Simulation summary

Q: What does MACE-MPA-0 (machine-learned potential) give for monoclinic Ga2PAs in Pm?
A: The cell volume V (12 atoms) is 266.2 Å³.

Q: What does DFT (r2SCAN) give for RuCo4Cu4 in I4/mmm?
A: The cell volume is 208.2 Å³, the number of formula units Z is 2 and the volume per atom is 11.57 Å³.